DFT results

Within SevenNet-0 (machine-learned potential), Lu2Si2O7 in C2/m is found to have a unit cell volume of 279.7 Å³, a number of formula units Z of 2 and a volume per atom of 12.71 Å³.

NaLi5Br2I4 in Cmmm was studied in DFT-r2SCAN, where its unit cell volume (24 atoms) equals 631.3 Å³ and its volume per atom equals 26.30 Å³.

Within SevenNet-0 (machine-learned potential), CsCl-type cobalt monosilicide in Pm-3m is found to have a unit cell volume (2 atoms) of 21.56 Å³.

PbSi5Ge6 in P-4m2 was studied in DFT-PBEsol, where its unit cell volume (Z = 1) equals 273.8 Å³.

Within PET-OMATPES (a learned potential that was trained on r2SCAN), at its own relaxed structure and not DFT's, cubic strontium difluoride is found to have a unit cell volume of 194.3 Å³, a number of formula units Z of 4 and a volume per atom of 16.19 Å³.

WMoS2Se2 in Pm was studied in PET-MAD-S 1.6+D3(BJ) (machine-learned potential), where its unit cell volume equals 114.3 Å³, its number of formula units Z equals 1 and its volume per atom equals 19.05 Å³.

Within DFT-PBEsol, LaTiNO2 in I212121 is found to have a unit cell volume (Z = 4) of 242.2 Å³ and a volume per atom of 12.11 Å³.

CsCrF3 in P3121 was studied in r2SCAN+rVV10, where its unit cell volume equals 241.2 Å³ and its number of formula units Z equals 3.

Ba2CuAgGe6 in Amm2 was studied in rev-vdW-DF2, where its unit cell volume equals 464.9 Å³ and its number of atoms in the cell equals 20.

AgIn2NiBiSb in C2 was studied in DFT-PBEsol, where its unit cell volume (12 atoms) equals 255.7 Å³ and its volume per atom equals 21.31 Å³.

PdSnSeS2 in C2/m was studied in r2SCAN+rVV10, where its unit cell volume equals 487.9 Å³, its number of formula units Z equals 4 and its volume per atom equals 24.39 Å³.

Within WC, V2TiSiC4 in P3m1 is found to have a unit cell volume of 91.32 Å³, a number of atoms in the cell of 8 and a volume per atom of 11.41 Å³.

ReIrCd2B2 in P-3m1 was studied in r2SCAN+rVV10, where its unit cell volume equals 165.6 Å³ and its number of formula units Z equals 2.

Within PET-OMat-S (machine-learned potential), BaCeCo2O6 in P4/mmm is found to have a unit cell volume of 116.5 Å³ and a number of atoms in the cell of 10.

Within LAK, tin(IV) oxide in P6422 is found to have a unit cell volume (9 atoms) of 208.6 Å³.

Within r2SCAN+U, Na4CuPoO6 in C2/c is found to have a unit cell volume of 591.8 Å³, a number of formula units Z of 4 and a volume per atom of 12.33 Å³.

Within SevenNet-l3i5 (machine-learned potential), LuSeO3F in P21/m is found to have a unit cell volume (Z = 2) of 193.9 Å³.

Within DFT-r2SCAN, LaZr3 in P-6m2 is found to have a unit cell volume of 103.6 Å³ and a number of formula units Z of 1.

ordered CaZn2Al1.5Ga0.5 in C222 was studied in DFT-r2SCAN, where its unit cell volume equals 377.6 Å³ and its number of atoms in the cell equals 20.

Within DFT-PBEsol, PdCu4Ag2In2 in C2/m is found to have a unit cell volume (Z = 2) of 268.9 Å³ and a volume per atom of 14.94 Å³.

Within DFT-r2SCAN, Y2ScAlO6 in P21/c is found to have a unit cell volume (Z = 2) of 224.2 Å³.

Within r2SCANh, NiWO4 in P2/c is found to have a unit cell volume (12 atoms) of 126.8 Å³.

double perovskite barium yttrium niobate was studied in DFT-r2SCAN, where its unit cell volume equals 605.6 Å³ and its number of formula units Z equals 4.

Within r2SCAN+rVV10, Hf3MoAs6 in P21/m is found to have a unit cell volume (40 atoms) of 736.8 Å³ and a volume per atom of 18.42 Å³.

scheelite-type hafnium(IV) silicate in I41/a was studied in DFT-PBEsol, where its unit cell volume equals 231.9 Å³, its number of atoms in the cell equals 24 and its volume per atom equals 9.665 Å³.

Within DFT-HSE06, AgCd2GaS4 in Cm is found to have a unit cell volume of 379.7 Å³ and a number of formula units Z of 2.

barium tetrafluoroborate in Fm-3m was studied in DFT-r2SCAN, where its unit cell volume equals 832.0 Å³ and its number of atoms in the cell equals 44.

Within MACE-MPA-0+D3(BJ) (machine-learned potential), InSb2Se4Br in C2/m is found to have a unit cell volume (32 atoms) of 880.2 Å³.

BaAu2SnSe4 in Pban was studied in DFT-r2SCAN, where its unit cell volume equals 486.7 Å³ and its number of atoms in the cell equals 16.

Sr2FeO3 in Immm was studied in r2SCAN+U, where its unit cell volume equals 180.1 Å³ and its number of formula units Z equals 2.

PaRh2Pt in P4/mmm was studied in DFT-r2SCAN, where its unit cell volume (4 atoms) equals 67.08 Å³ and its volume per atom equals 16.77 Å³.

Within r2SCAN+rVV10, indium sulphide in I41md is found to have a unit cell volume of 596.4 Å³ and a number of atoms in the cell of 20.